Computed values

| Crystal | Space group | Method | Result |
|---|---|---|---|
| yttrium niobium germanide Y2Nb3Ge4 | P21/c | r2SCAN meta-GGA | volume of the conventional unit cell 339.5 Å³; number of atoms in the cell 18 |
| BiFeO4 | I41md | r²SCAN+U | volume of the conventional unit cell (24 atoms) 291.4 Å³; volume per atom 12.14 Å³ |
| Sn2O3 (tin sesquioxide) | P21/c | HSE06 hybrid DFT | volume of the conventional unit cell (20 atoms) 307.0 Å³; volume per atom 15.35 Å³ |
| Na2RuO2Cl4 | I4/mmm | MACE-MPA-0 (machine-learned potential) | volume of the conventional unit cell 373.0 Å³; number of atoms in the cell 18 |
| intermetallic Co3PtNi2 | I41/amd | PET-OMat-S (machine-learned potential) | volume of the conventional unit cell 281.1 Å³; number of atoms in the cell 24 |
| intermetallic Ta2Ru | P-3m1 | r²SCAN-L | volume of the conventional unit cell (6 atoms) 99.16 Å³; volume per atom 16.53 Å³ |
| intermetallic NbPt2Zn3 | P4/mmm | r²SCAN+rVV10 | volume of the conventional unit cell 87.46 Å³; number of atoms in the cell 6; volume per atom 14.58 Å³ |
| niobium titanium selenide NbTi2Se6 | R-3 | r²SCAN+D3(BJ)-ATM | volume of the conventional unit cell (hexagonal axes) 596.2 Å³; number of atoms in the cell 27 |
| rubidium silver fluoride RbAgF4 | I4/mcm | r2SCAN meta-GGA | volume of the conventional unit cell 438.0 Å³; number of formula units Z 4 |
| ordered InAs0.25P0.75 | Cm | GFN1-xTB (tight binding) | volume of the conventional unit cell (16 atoms) 431.1 Å³; volume per atom 26.95 Å³ |
| high-temperature germanium disulfide | - | r²SCAN-L | volume of the conventional unit cell (48 atoms) 1330 Å³ |
| Zr2BBr2 | P-3m1 | DFT (PBE) | volume of the conventional unit cell (Z = 1) 118.0 Å³ |
| GaSe (gallium selenide) | C2/m | r²SCAN+D4 | volume of the conventional unit cell 656.4 Å³; number of atoms in the cell 24; volume per atom 27.35 Å³ |
| BeCAs2 | I-42d | DFT-LDA | volume of the conventional unit cell (Z = 8) 472.6 Å³ |
| SrSn3Ti4O12 | Amm2 | DFT (PBEsol) | volume of the conventional unit cell (40 atoms) 518.9 Å³ |
| Pd2GeSi | Pmc21 | OFR2 | volume of the conventional unit cell 122.3 Å³; number of formula units Z 2; volume per atom 15.29 Å³ |
| cadmium magnesium oxide CdMg3O4 | Pm | DFT (PBE) | volume of the conventional unit cell 106.3 Å³; number of formula units Z 1 |
| Y3AsSe2 | C2/m | r2SCAN meta-GGA | volume of the conventional unit cell (Z = 2) 290.3 Å³ |
| titanium antimonide Ti7Sb | Pm-3 | DFT (PBE) | volume of the conventional unit cell 141.7 Å³; number of formula units Z 1 |
| CrTc2O2F7 | C2 | r²SCAN+U | volume of the conventional unit cell 601.9 Å³; number of atoms in the cell 48 |
| K2La6OsI12 | P21/c | r²SCAN+rVV10 | volume of the conventional unit cell 1797 Å³; number of atoms in the cell 42 |
| BiB3O6 | C2 | r²SCAN+rVV10 | volume of the conventional unit cell (Z = 2) 216.0 Å³ |
| LaBi2 | Cmcm | DFT (PBEsol) | volume of the conventional unit cell (Z = 4) 369.5 Å³ |
| Si32C31 | P-42m | HSE06 hybrid DFT | volume of the conventional unit cell 655.8 Å³; number of atoms in the cell 63 |